Computed values

According to r2SCAN, hexagonal Li2O2 (space group P63/mmc) has a volume of the unit cell of 63.68 Å³ and a number of atoms in the cell of 8. According to LDA, Sr2TiLaO6 (space group #225) has a unit cell volume of 579.1 Å³ and a number of atoms in the cell of 40. According to r2SCAN, CeNiGa2 (space group #63) has a cell volume of 297.4 Å³ and a number of atoms in the cell of 16. According to PET-OMat-S (machine-learned potential), PbHg4Se5 (space group #119) has a cell volume V of 653.4 Å³ and a number of formula units Z of 2. According to GFN1-xTB (tight binding), Al3GaP4 (space group P-43m) has a unit-cell volume of 173.4 Å³, a number of atoms in the cell of 8 and a volume per atom of 21.67 Å³. According to r2SCAN+rVV10, LiAc2O2(PO4) (space group #13) has a volume of the conventional unit cell of 287.8 Å³ and a number of atoms in the cell of 20. According to r2SCAN, Li2CuF4 (space group #15) has a unit cell volume of 288.7 Å³ and a number of atoms in the cell of 28. According to r2SCAN+rVV10, CoWMo6 (space group C2/m) (remark: not the ground state) has a cell volume V (16 atoms) of 241.8 Å³.